CaIn2SnCl6 (R3, rhombohedral) by r2SCAN+rVV10 → calculated direct gap Eg,dir with spin-orbit coupling included 3.12 eV
ordered Hf0.5Zr0.5SiO4 (I-4m2, tetragonal) by DFT (r2SCAN) → calculated direct gap Eg,dir with spin-orbit coupling included 5.66 eV
Ba4Hf3O10 (I4/mmm, tetragonal) by DFT (r2SCAN) → calculated direct gap Eg,dir with spin-orbit coupling included 4.18 eV
RbIrS2 (R-3m, rhombohedral) by DFT (r2SCAN) → calculated direct gap Eg,dir with spin-orbit coupling included 1.65 eV
C11H9AuCl3N (P-1, triclinic) by r2SCAN+rVV10 → calculated direct gap Eg,dir with spin-orbit coupling included 1.90 eV
BaMgSbF (P4/nmm, tetragonal) by r2SCAN+rVV10 → calculated direct gap Eg,dir with spin-orbit coupling included 1.34 eV
AcCuSbH (P3m1, trigonal) by DFT (r2SCAN) → calculated direct gap Eg,dir with spin-orbit coupling included 1.23 eV
C10H15N5O6PbS2 (P-1, triclinic) by r2SCAN+rVV10 → calculated direct gap Eg,dir with spin-orbit coupling included 2.53 eV
Hf3TiO8 (P-1) by DFT (r2SCAN) → calculated direct gap Eg,dir with spin-orbit coupling included 3.37 eV
SrTeO3 (R-3) by r2SCAN+rVV10 → calculated direct gap Eg,dir with spin-orbit coupling included 4.17 eV
CaPb2O2Br2 (C2/m, monoclinic) by r2SCAN+rVV10 → calculated direct gap Eg,dir with spin-orbit coupling included 2.72 eV